Simulation summary

MgCoIrGa (space group F-43m) was studied in r²SCAN, where its unit cell volume equals 217.4 Å³ and its number of formula units Z equals 4.